Calculated properties

Q: What does r²SCAN give for Hf4Zr2In3C3 in C2/c, no. 15?
A: The per-atom electron population of the occupied In(5p) states is 2.2, the band center ε_5p − EF of occupied In states is -2.45 eV, the per-atom electron population of the occupied C(2p) states is 3.3 and the band center ε_2p − EF of occupied C states is -3.48 eV.

Task: estimate the HSE result for Pb2(OH)2BrCl in Cm, no. 8.
Answer: computed direct band gap 3.59 eV, computed band gap in the presence of spin-orbit coupling 3.22 eV and computed smallest direct gap including spin–orbit coupling (SOC) 3.23 eV

Task: estimate the r²SCAN result for L11 PdAg in R-3m.
Answer: electric field gradient Vzz at Pd -0.96 ×10²¹ V/m², electric field gradient asymmetry η at the palladium nucleus 0.00, Pd quadrupolar coupling magnitude 15.3 MHz, Pd NQR frequency ν_NQR (highest line) 4.59 MHz, electric field gradient Vzz at Ag -3.26 ×10²¹ V/m² and electric field gradient asymmetry η at the silver nucleus 0.00

Q: What does r²SCAN give for Ca2Pt2In in Immm, no. 71?
A: The Re(ε) at 633 nm is -0.84 and the imaginary permittivity ε″ at 633 nm is 12.

Task: estimate the r²SCAN result for Ba2Mg4Ni2ZnCd in P4mm, no. 99.
Answer: computed bandgap 0.0 eV

Q: What does r²SCAN give for NaErS2 in R-3m, no. 166?
A: The per-atom electron population of the occupied Er(5d) states is 1.8, the per-atom electron population of the occupied S(3p) states is 4.9 and the normalized first moment of the occupied S 3p projected density of states about the VBM is -1.61 eV.

Q: What does r2SCAN+rVV10 give for C14H16MnN2O6 in P21/c, no. 14?
A: The hole density-of-states effective mass is 11 m0, the effective density of states in the valence band at room temperature is 9.2e+20 per cm³, the separation of the two highest valence bands in the VBM spin channel is 0.00 eV and the energy offset to the valence-band maximum of the other spin channel is 2.21 eV.

Q: What does r2SCAN+U give for MgNiP2O7 in P-1, no. 2 (temperature: 600 K)?
A: The phonon frequency below which 50% of the heat is carried for a grain size of 100 nm is 88 1/cm and the phonon frequency below which 90% of the heat is carried for a grain size of 100 nm is 320 1/cm.